Computed values

[r2SCAN+U] NiNb2O6 (P42/mnm): electric field gradient (EFG) V_zz at nickel nuclei = -0.70 ×10²¹ V/m², η_Q(Ni) = 0.96, magnitude of e²qQ/h at the Ni site = 2.74 MHz, highest-frequency Ni NQR line = 1.57 MHz, electric field gradient (EFG) V_zz at niobium nuclei = 2.94 ×10²¹ V/m², η_Q(Nb) = 0.89